- InWTi2 (No. 225): r2SCAN mass per unit volume 9.58 g/cm3, energy relative to competing phases 107 meV atom⁻¹, atomisation energy per atom 5.05 eV per atom, density of states at the Fermi level 0.71 per eV per atom